{"formula": "InSnCl3", "sg": "#161", "xc": "DFT-HSE06", "computed minimum direct band gap [eV]": 3.77, "computed band gap in the presence of spin-orbit coupling [eV]": 3.65, "computed spin-orbit-corrected direct band-gap energy [eV]": 3.72}
{"formula": "KBaSiO3(OH)", "sg": "P21", "xc": "DFT-r2SCAN", "computed minimum direct band gap [eV]": 4.65}